Calculated properties

With r2SCAN+rVV10, we obtain for CsTmS2 (R-3m) a cell volume (hexagonal axes) of 331.8 Å³ and a number of formula units Z of 3.